r2SCAN, from the optical spectrum gives orthorhombic MoMn2B4 (Immm) an intraband plasma energy ħω_p of 4.61 eV.
r2SCAN+rVV10, from the optical spectrum gives orthorhombic Sc3Co2Ge3 (Cmcm) an intraband plasma energy ħω_p of 1.89 eV.